DFT results

compound	space group	functional	compression modulus [GPa]
FeRuIrAl	F-43m	DFT (r2SCAN)	246